First-principles data

vanadium telluride V$_5$Te$_4$ (space group I4/m) / PBEsol+DMFT / max. long-lived d moment (PM state) 2.195 μB / maximum equal-time d-shell moment 2.728 μB
Sc$_4$PdPt$_3$ intermetallic (space group R$\bar{3}$m), on the lattice of Sc4PdNi3 / PBEsol+DMFT / max. long-lived d moment (PM state) 0.021 μB / maximum equal-time d-shell moment 0.747 μB / quasiparticle mass renormalization 1.002
ruthenium boride RuB$_2$ (space group Pmmn) / PBEsol+DMFT / max. long-lived d moment (PM state) 0.000 μB / maximum equal-time d-shell moment 1.504 μB / quasiparticle mass renormalization 1.071
WNi$_3$ intermetallic (space group P6$_3$/mmc), (0001) surface plane, 4.2 Å film / PBEsol+DMFT / max. long-lived d moment (PM state) 0.050 μB / maximum equal-time d-shell moment 1.054 μB / quasiparticle mass renormalization 1.177
Ta$_5$W$_4$Ru intermetallic (space group P4/mmm) / PBEsol+DMFT / max. long-lived d moment (PM state) 0.025 μB / maximum equal-time d-shell moment 1.496 μB / quasiparticle mass renormalization 1.013
strontium nickel arsenide SrNi$_2$As$_2$ (space group I4/mmm), -1.5% biaxial strain in the (100) plane / PBEsol+DMFT / max. long-lived d moment (PM state) 0.053 μB / maximum equal-time d-shell moment 0.961 μB / quasiparticle mass renormalization 1.260
ZrNbGa intermetallic (space group P4/nmm) / PBEsol+DMFT / max. long-lived d moment (PM state) 0.099 μB / maximum equal-time d-shell moment 1.737 μB / quasiparticle mass renormalization 1.057
MgRhPtAl intermetallic (space group F$\bar{4}$3m) / PBEsol+DMFT / max. long-lived d moment (PM state) 0.082 μB / maximum equal-time d-shell moment 1.062 μB / quasiparticle mass renormalization 1.077
C40 VSi2 (space group P6422) / PBEsol+DMFT / max. long-lived d moment (PM state) 0.209 μB / maximum equal-time d-shell moment 1.831 μB / quasiparticle mass renormalization 1.216
FeC2N2S2 (space group C2/m), +1.5% uniaxial strain along [100] / PBEsol+DMFT (remark: not the ground state) / max. long-lived d moment (PM state) 3.768 μB / maximum equal-time d-shell moment 3.808 μB
La2NiSi3 (space group Pmm2) / PBEsol+DMFT / max. long-lived d moment (PM state) 0.057 μB / maximum equal-time d-shell moment 0.982 μB / quasiparticle mass renormalization 1.069
Fe$_2$Pt$_2$Ni$_3$ intermetallic (space group I4/mmm), (001) surface plane, 12.4 Å film / PBEsol+DMFT / max. long-lived d moment (PM state) 2.834 μB / maximum equal-time d-shell moment 2.962 μB